Calculated properties

| formula | space group | theory | remark | total spin moment [μB per formula unit] |
|---|---|---|---|---|
| LaTa3O6 | P63/mcm | r2SCAN | - | 0.00 |
| NiAu | R-3m | PBE | - | 0.41 |
| cerium(IV) silicate (CeSiO4) | I41/amd | r2SCAN | - | 0.00 |
| AgFeH4 | Cmmm | r²SCAN+rVV10 | another spin order may be lower | 2.18 |
| BiMg2VO6 | Pnma | r²SCAN+rVV10 | - | 0.00 |
| Fe2PtPd3Ni2 | Pmmm | vdW-DF-C09 | another spin order may be lower | 9.04 |
| K2MnAs2O6 | P21 | r²SCAN+U | - | 0.00 |
| ZrCuZn5 | Pnma | r2SCAN | - | 0.00 |
| Ti2FeIr2PdZnGa | I212121 | r2SCAN | - | 0.47 |
| Fe3TeO6 | R3 | PBE+U | another spin order may be lower | 4.0 |
| CoAu2Al2 | I4/mmm | LDA | another spin order may be lower | 1.58 |
| Ca3FeRuO8 | R3m | PBEsol | another spin order may be lower | 3.91 |
| Rb2TlVO4 | P21/m | r2SCAN | - | 0.01 |
| GaSiBr3 | P21/m | r2SCAN | - | 0.00 |
| Cs6NaPb5Br18 | P-1 | r²SCAN+rVV10 | - | 0.00 |
| Mg4MnSe5 | I-4 | r²SCAN+rVV10 | the magnetic order is undecided | 0.00 |